[r²SCAN] NpSrLi2F8 (C2, No. 5): average volume per atom = 13.1 A^3/atom
[r²SCAN] Hf4BN2 (C2/m, No. 12): average volume per atom = 14.1 A^3/atom